Within r2SCAN meta-GGA, monoclinic Ca2MgSbO6 (space group P21/c) is found to have a d ln μ/d ln V of the magnetic moment μ of 0.14 and an incompressibility K of 134 GPa.